## SnTiS2Se2 [P3m1]
HSEsol results
calculated minimum vertical band gap: 0.996 eV

## sodium perrhenate (NaReO4) [I41/amd]
r2SCAN results
ρ: 4.92 g/cm3
energy relative to competing phases: 25 meV atom⁻¹
cohesion energy: 5.29 eV per atom
expt.: NaReO4 (I41/a): density = 5.24 g/cm³

## alpha-LiAlO2 [R-3m], -0.8% biaxial strain in the (11-20) plane
PBE results
CBM effective mass: 0.53 mₑ

## half-Heusler ZrPtSn, temperature: 1600
PET-MAD results
CTE anisotropy Δα (max − min over a, b and c) between 300 K and 1600 K, from MD using a universal MLIP: 0.0 ppm/°C

## AlIrAgCu [P3m1]
r2SCAN results
density of states N(E) averaged over approximately EF ± 0.2 eV: 0.381 states/eV per atom
mean Fermi velocity ⟨vF⟩: 7.075 10⁵ m/s
VRH shear modulus G: 66.76 GPa
E_VRH: 176.1 GPa
stiffness matrix element C11: 277.4 GPa
stiffness matrix element C12: 117.7 GPa

## Na6ZrO5 [I4mm]
r2SCAN results
highest piezoelectric coupling k² for thickness-longitudinal vibration: 4.4 %
maximum longitudinal piezoelectric coefficient d33: 6.6 pC/N
e33,max: 0.56 C/m2
maximum e31,f: 0.16 C/m2
largest g33 over all crystal orientations: 91.2 mV m/N
largest ratio of the squared effective piezoelectric coefficient e31,f to the absolute permittivity: 0.4 GPa

## KTlTe2 [I4/mcm]
r2SCAN+rVV10 results
ρ: 6.04 g/cm3
energy relative to competing phases: 6 meV atom⁻¹
cohesion energy: 2.73 eV per atom

## Cu3S2 [F-43m], no spin
r2SCAN results
ρ: 5.34 g/cm3
cohesion energy: 3.77 eV per atom
Fermi-level density of states: 0.701 per eV per atom

## Hf3InC [Pm-3m], wavelength: 633, thickness: 10
PBEsol results
minimum plasma energy over polarizations: 3.43 eV
optical reflectance for 633 nm light: 46 %
Q_LSP (−ε′/ε″) at 633 nm: 0.00
lightness in CIE L*a*b* colour space: 75
CIE a*: 1
b* component in CIE L*a*b* color space: -10

## GaTe, sheet, two layers, turned 180°, Te over a hollow
GLLB-SC results
calculated minimum vertical band gap: 1.839 eV

## CaZnGe [P-6m2]
r2SCAN results
width of the hyperbolic energy window: 0.01 eV
CIELAB chroma: 9
lightness in CIE L*a*b* colour space: 78
CIE a*: -5
b* component in CIE L*a*b* color space: 7
minimum plasma energy over polarizations: 1.26 eV

## Ca2FeSbO6 [P21/c]
r2SCAN+U results
ρ: 5.03 g/cm3
energy relative to competing phases: -19 meV atom⁻¹